Calculated properties

Within r2SCAN + spin-orbit coupling, electrons as charge carriers in Ba$_{4}$Mg(CN$_{2}$)$_{4}$F$_{2}$ [No. 14] is found to have a maximum PF/τ at 300 K of 7.4 ×10¹⁰ W/(m K² s), a maximum PF/τ at 600 K of 12 ×10¹⁰ W/(m K² s) and a maximum PF/τ at 900 K of 13 ×10¹⁰ W/(m K² s).

Electrons as charge carriers in Cs$_{3}$(B$_{12}$H$_{12}$)Br [No. 166] was studied in HSE06 + spin-orbit coupling, where its maximum power factor divided by relaxation time at 300 K with a Seebeck coefficient magnitude of at least 100 μV/K equals 2.6 ×10¹⁰ W/(m K² s), its maximum power factor divided by relaxation time at 600 K with a Seebeck coefficient magnitude of at least 100 μV/K equals 7.8 ×10¹⁰ W/(m K² s) and its maximum power factor divided by relaxation time at 900 K with a Seebeck coefficient magnitude of at least 100 μV/K equals 26 ×10¹⁰ W/(m K² s).